Simulation summary

AM05 predicts that BaBeSbH (space group P3m1) has a cell volume V of 82.41 Å³, a number of atoms in the cell of 4 and a volume per atom of 20.60 Å³. GGA-PBE predicts that copper gallium aluminum sulfide (Cu2GaAlS4) (space group I-4, tetragonal) has a cell volume V of 306.7 Å³ and a number of formula units Z of 2. N12 predicts that HfZrAg (space group P4/nmm) has a cell volume V (6 atoms) of 122.8 Å³. GGA-PBEsol predicts that indium gallium aluminum phosphide (InGa5Al2P8) (space group I-4, tetragonal) has a cell volume V (32 atoms) of 664.1 Å³. r²SCAN predicts that Zn2Pb2As3P (space group R3m, rhombohedral) has a cell volume V (hexagonal axes) of 621.2 Å³ and a number of formula units Z of 3. PBE0 predicts that CaAsN (space group P2_1/m, monoclinic) has a cell volume V (Z = 2) of 109.8 Å³. SevenNet-0 (machine-learned potential) gives Hf4CO (space group Cmmm, orthorhombic) a cell volume V (12 atoms) of 191.9 Å³ and a volume per atom of 15.99 Å³. SevenNet-0 (machine-learned potential) gives BaScO6I (space group P312, trigonal) a cell volume V of 146.7 Å³ and a number of atoms in the cell of 9. optB86b-vdW gives BiZnO2Br (space group P4mm) a cell volume V of 95.25 Å³ and a number of atoms in the cell of 5. GGA-PBEsol gives SrTiO3 (strontium titanium trioxide) (space group R3m, rhombohedral) a cell volume V (hexagonal axes) of 179.7 Å³ and a number of formula units Z of 3. LDA gives tantalum vanadium selenide (TaVSe5) (space group I4mm, tetragonal) a cell volume V of 499.6 Å³ and a number of formula units Z of 2. MACE-MPA-0 (machine-learned potential) predicts that CaPbSn2Te3S (space group C2/m, monoclinic) has a cell volume V of 1026 Å³ and a number of atoms in the cell of 32. rVV10 gives AuSeCl (space group P-1, triclinic) a cell volume V of 163.0 Å³ and a number of formula units Z of 2. HSE gives MgCu2InGaS5 (space group Cm, monoclinic) a cell volume V of 414.1 Å³ and a number of atoms in the cell of 20. GGA-PBEsol gives LaInN2 (space group P4/mmm) a cell volume V (4 atoms) of 62.87 Å³. r²SCAN predicts that lanthanum yttrium oxide (La3YO) (space group Pm-3m, cubic) has a cell volume V of 140.0 Å³ and a number of atoms in the cell of 5.